Computed values

1. Sm5Tb3N8 (R-3m): r2SCAN shifted to the HSE06 gap (remark: 4f levels left out) theoretical absorption edge offset above E_g 0.15 eV, direct absorption onset at α = 10 μm⁻¹ 0.99 eV, α at 589 nm (direct transitions only) 23 per μm, theoretical maximum power conversion efficiency of a 0.5 μm thick solar cell from direct absorption 20.4 %